DFT results

Compound	Symmetry	System	Theory	Lowest optical phonon at Γ (negative if imaginary) by a learned potential [cm⁻¹]	Highest phonon at Γ without the LO shift by a learned potential [cm⁻¹]	Lowest phonon among the waves that double the cell (negative if imaginary) by a learned potential [cm⁻¹]	Most imaginary phonon (negative, or 0 if there is none) by a learned potential [cm⁻¹]	Top of the phonon spectrum by a learned potential [cm⁻¹]	Mean phonon frequency by a learned potential [cm⁻¹]
Sr4Ga10Sn13	I-43m	element: Sr	a learned potential, harmonic, on a structure that the potential relaxed and DFT didn't	25	226	11	0	226	116
Ag$_2$AlSn$_3$Ge$_3$	Pmma	-	PET-MAD, harmonic, on a structure that the potential relaxed and DFT didn't	7	257	4	0	283	141
BaAl2ZrO6	P-1	-	PET-MAD, harmonic, on a structure that the potential relaxed and DFT didn't	56	907	51	0	959	393
Nb$_2$PdSn$_2$	Pbcm	-	PET-MAD, harmonic, on a structure that the potential relaxed and DFT didn't	19	262	8	0	262	140